Simulation summary

Within DFT-r2SCAN, Ni2CoLa2 in Immm is found to have a mean Bader atomic volume of lanthanum of 22.9 Å^3, a mean Bader atomic volume of cobalt of 17.9 Å^3 and a mean Bader atomic volume of nickel of 17.5 Å^3. KPt6AgB2 in P6/mmm was studied in DFT-r2SCAN, where its mean Bader atomic volume of potassium equals 13.6 Å^3, its mean Bader atomic volume of platinum equals 18.2 Å^3, its mean Bader atomic volume of silver equals 16.5 Å^3 and its mean Bader atomic volume of boron equals 6.0 Å^3. PbXe3F18P2 in C2/m was studied in r2SCAN+rVV10, where its mean Bader atomic volume of lead equals 18.7 Å^3, its mean Bader atomic volume of phosphorus equals 2.2 Å^3, its mean Bader atomic volume of xenon equals 32.2 Å^3 and its mean Bader atomic volume of fluorine equals 14.3 Å^3. ordered Mg0.75Zn0.25Po in P-43m was studied in r2SCAN+rVV10, where its mean Bader atomic volume of magnesium equals 8.3 Å^3, its mean Bader atomic volume of zinc equals 19.0 Å^3 and its mean Bader atomic volume of polonium equals 59.1 Å^3. Within DFT-r2SCAN, Mg4BaGe3 in P4/mmm is found to have a mean Bader atomic volume of barium of 27.4 Å^3, a mean Bader atomic volume of magnesium of 7.6 Å^3 and a mean Bader atomic volume of germanium of 43.2 Å^3. C18H22N2O10 in P-1 was studied in r2SCAN+rVV10, where its mean Bader atomic volume of carbon equals 9.1 Å^3, its mean Bader atomic volume of hydrogen equals 3.8 Å^3, its mean Bader atomic volume of oxygen equals 16.6 Å^3 and its mean Bader atomic volume of nitrogen equals 15.5 Å^3. C13H8ClCuN5O in P21/m was studied in r2SCAN+rVV10, where its mean Bader atomic volume of copper equals 11.0 Å^3, its mean Bader atomic volume of carbon equals 8.9 Å^3, its mean Bader atomic volume of oxygen equals 17.0 Å^3, its mean Bader atomic volume of nitrogen equals 13.3 Å^3, its mean Bader atomic volume of hydrogen equals 5.9 Å^3 and its mean Bader atomic volume of chlorine equals 30.6 Å^3. PuGd6O12 in R-3 was studied in r2SCAN+U, where its mean Bader atomic volume of gadolinium equals 14.7 Å^3, its mean Bader atomic volume of plutonium equals 14.2 Å^3 and its mean Bader atomic volume of oxygen equals 14.6 Å^3. Within DFT-r2SCAN, OsTl2Na2O6 in C2/m is found to have a mean Bader atomic volume of sodium of 8.2 Å^3, a mean Bader atomic volume of thallium of 25.6 Å^3, a mean Bader atomic volume of osmium of 9.2 Å^3 and a mean Bader atomic volume of oxygen of 15.1 Å^3. In2CrTi3C2 in P3m1 was studied in DFT-r2SCAN, where its mean Bader atomic volume of titanium equals 10.2 Å^3, its mean Bader atomic volume of chromium equals 10.7 Å^3, its mean Bader atomic volume of indium equals 25.0 Å^3 and its mean Bader atomic volume of carbon equals 13.0 Å^3. Within r2SCAN+rVV10, C16H13NO4S in P-1 is found to have a mean Bader atomic volume of carbon of 10.1 Å^3, a mean Bader atomic volume of hydrogen of 6.4 Å^3, a mean Bader atomic volume of oxygen of 17.3 Å^3, a mean Bader atomic volume of nitrogen of 13.8 Å^3 and a mean Bader atomic volume of sulfur of 5.6 Å^3. Sr6As2NS in P21/c was studied in r2SCAN+rVV10, where its mean Bader atomic volume of strontium equals 22.1 Å^3, its mean Bader atomic volume of arsenic equals 50.2 Å^3, its mean Bader atomic volume of nitrogen equals 23.0 Å^3 and its mean Bader atomic volume of sulfur equals 35.5 Å^3. Within r2SCAN+U+rVV10, Mo2KO2Cl7 in C2/c is found to have a mean Bader atomic volume of potassium of 19.6 Å^3, a mean Bader atomic volume of molybdenum of 11.7 Å^3, a mean Bader atomic volume of oxygen of 17.9 Å^3 and a mean Bader atomic volume of chlorine of 30.5 Å^3. tellurium tetrachloride in C2/c was studied in r2SCAN+rVV10, where its mean Bader atomic volume of tellurium equals 18.1 Å^3 and its mean Bader atomic volume of chlorine equals 31.7 Å^3. Within DFT-r2SCAN, Gd5Si4 in Pnma is found to have a mean Bader atomic volume of gadolinium of 19.9 Å^3 and a mean Bader atomic volume of silicon of 29.1 Å^3. In9Ba5 in Cmcm was studied in DFT-r2SCAN, where its mean Bader atomic volume of barium equals 31.1 Å^3 and its mean Bader atomic volume of indium equals 35.4 Å^3. C20H20MnN2O8 in P-1 was studied in r2SCAN+rVV10, where its mean Bader atomic volume of nitrogen equals 14.1 Å^3, its mean Bader atomic volume of hydrogen equals 5.1 Å^3, its mean Bader atomic volume of manganese equals 10.1 Å^3, its mean Bader atomic volume of carbon equals 9.3 Å^3 and its mean Bader atomic volume of oxygen equals 15.9 Å^3. Ba4CePu3O12 in Cm was studied in r2SCAN+U, where its mean Bader atomic volume of barium equals 24.4 Å^3, its mean Bader atomic volume of cerium equals 15.3 Å^3, its mean Bader atomic volume of plutonium equals 15.8 Å^3 and its mean Bader atomic volume of oxygen equals 15.1 Å^3. Within DFT-r2SCAN, PtSbSe in P213 is found to have a mean Bader atomic volume of platinum of 21.4 Å^3, a mean Bader atomic volume of antimony of 21.3 Å^3 and a mean Bader atomic volume of selenium of 22.6 Å^3. TaLiFr2Te4 in Fddd was studied in r2SCAN+rVV10, where its mean Bader atomic volume of francium equals 46.9 Å^3, its mean Bader atomic volume of lithium equals 3.9 Å^3, its mean Bader atomic volume of tantalum equals 18.8 Å^3 and its mean Bader atomic volume of tellurium equals 54.6 Å^3. BiK2RbSe3 in P213 was studied in r2SCAN+rVV10, where its mean Bader atomic volume of rubidium equals 29.1 Å^3, its mean Bader atomic volume of potassium equals 21.8 Å^3, its mean Bader atomic volume of bismuth equals 33.6 Å^3 and its mean Bader atomic volume of selenium equals 43.6 Å^3. Within DFT-r2SCAN, MgLaB in Cmcm is found to have a mean Bader atomic volume of lanthanum of 25.2 Å^3, a mean Bader atomic volume of magnesium of 26.9 Å^3 and a mean Bader atomic volume of boron of 13.4 Å^3. Within DFT-r2SCAN, Al3La3Si2 in Cmcm is found to have a mean Bader atomic volume of lanthanum of 25.1 Å^3, a mean Bader atomic volume of aluminum of 19.2 Å^3 and a mean Bader atomic volume of silicon of 32.1 Å^3. Within r2SCAN+rVV10, SrHgBr4 in I41/a is found to have a mean Bader atomic volume of strontium of 19.3 Å^3, a mean Bader atomic volume of mercury of 23.4 Å^3 and a mean Bader atomic volume of bromine of 36.6 Å^3.